Computed values

Crystal, Symmetry, Functional, Result
Mg5MnI12, C2/m, r2SCAN+U+rVV10, energy above the ground-state hull 0.0 meV/atom; density 4.58 g/cm^3; formation energy with SOC -1.142 eV atom⁻¹
Ga₄MnMgSe₈, P4̄, r2SCAN+rVV10, energy above the ground-state hull 0.0 meV/atom; cohesive energy (E_coh) 3.63 eV atom⁻¹; density 4.72 g/cm^3
C₈H₂₁NO₄S, P1̄, r2SCAN+rVV10, energy above the ground-state hull 80 meV/atom; cohesive energy (E_coh) 4.14 eV atom⁻¹; density 1.36 g/cm^3
Os₂RbCsO₈, C2/m, r2SCAN+rVV10, energy above the ground-state hull 85 meV/atom; cohesive energy (E_coh) 4.80 eV atom⁻¹; density 4.09 g/cm^3; formation energy with SOC -1.332 eV atom⁻¹